crystal	space group	method	remark	result
Li3MnFe4O8	P-42m, No. 111	r2SCAN	-	unit cell volume 293.8 Å³; number of atoms in the cell 32; volume per atom 9.180 Å³
Ti2BiSbAs2	Cm, No. 8	r2SCAN	-	unit cell volume (Z = 2) 239.3 Å³; volume per atom 19.94 Å³
CsZr3CoP2S2	R-3m, No. 166	PBEsol	-	unit cell volume (hexagonal axes) 1051 Å³; number of formula units Z 6; volume per atom 19.47 Å³
W6IrRh	Pm-3, No. 200	HSE06	-	unit cell volume 122.8 Å³; number of atoms in the cell 8
wurtzite gallium arsenide	P6_3mc, No. 186	PBE+D4	-	unit cell volume 90.83 Å³; number of atoms in the cell 4; volume per atom 22.71 Å³
TiWIr6	P4/mmm, No. 123	r2SCAN	-	unit cell volume 115.0 Å³; number of atoms in the cell 8
Ga3AlN4	Cm, No. 8	PET-OMat-S+D3(BJ) (machine-learned potential)	-	unit cell volume 359.5 Å³; number of formula units Z 4
Zn6S2SeTe3	P3m1, No. 156	PET-OMat-S (machine-learned potential)	-	unit cell volume (Z = 1) 304.4 Å³
Al2AsN	P4/mmm	PET-OMAD-S (machine-learned potential)	-	unit cell volume 54.50 Å³; number of formula units Z 1
La2AsCl2	R-3m, No. 166	LDA	-	unit cell volume (hexagonal axes) 418.8 Å³; number of atoms in the cell 15
ordered NiSn0.25Si0.75	Cmm2, No. 35	HSE06	-	unit cell volume 202.2 Å³; number of atoms in the cell 16; volume per atom 12.64 Å³
ZnInAsSe	R3m, No. 160	PET-OMat-S (machine-learned potential)	-	unit cell volume (hexagonal axes, Z = 3) 322.7 Å³
BaCaAg2As2	P-3m1, No. 164	HSE06	-	unit cell volume 149.9 Å³; number of atoms in the cell 6; volume per atom 24.99 Å³
Mg2Hg2S3Se	P3m1, No. 156	PET-OMat-S (machine-learned potential)	-	unit cell volume (8 atoms) 206.9 Å³
AlB3N4	Cm, No. 8	PBEsol	-	unit cell volume (Z = 2) 112.1 Å³
NbCrSi	P-62m, No. 189	PBEsol	-	unit cell volume 123.1 Å³; number of atoms in the cell 9
FeCo9	P4/m, No. 83	r2SCAN	-	unit cell volume 109.1 Å³; number of formula units Z 1; volume per atom 10.91 Å³
CdSn4Te5	I4, No. 79	r2SCAN	-	unit cell volume 628.3 Å³; number of formula units Z 2
A15 Nb3Sb	-	PBEsol	-	unit cell volume (Z = 2) 143.6 Å³
BaCaMgBi2	Cmc21	r2SCAN+rVV10	-	unit cell volume 692.0 Å³; number of formula units Z 4
Fe2PtNi	P4/mmm	EAM (force field)	-	unit cell volume (Z = 1) 46.99 Å³
LiAgCuS2	C2/m	PBE	-	unit cell volume (10 atoms) 201.4 Å³
Li4CoO4	Cmcm	r2SCAN	-	unit cell volume (36 atoms) 346.0 Å³
Sc4N3Br	R-3m, No. 166	r2SCAN	-	unit cell volume (hexagonal axes) 330.5 Å³; number of atoms in the cell 24
BiTlF6	R-3, No. 148	r2SCAN	doubtful: it relaxed to a cell whose proportions differ from the given one's by over 8%	unit cell volume (hexagonal axes, 24 atoms) 418.7 Å³; volume per atom 17.45 Å³
Sr2VH6	P-3m1, No. 164	PBE	-	unit cell volume 106.6 Å³; number of formula units Z 1; volume per atom 11.85 Å³
cubic barium chloride	Fm-3m, No. 225	LDA	-	unit cell volume 364.3 Å³; number of atoms in the cell 12
TeMoO6	P4/mmm	PBE	doubtful	unit cell volume 111.8 Å³; number of atoms in the cell 8; volume per atom 13.97 Å³
Li2ClF	P4/mmm, No. 123	SevenNet-l3i5 (machine-learned potential)	-	unit cell volume 52.13 Å³; number of atoms in the cell 4
Hf2AsTe4Br	Pm, No. 6	rev-vdW-DF2	-	unit cell volume (Z = 1) 219.4 Å³
Ba8V15TcO40(SeO3)8	Pm, No. 6	r2SCAN	-	unit cell volume (96 atoms) 1365 Å³
CsHg	P-1	HISS+SOC	-	unit cell volume 399.2 Å³; number of formula units Z 4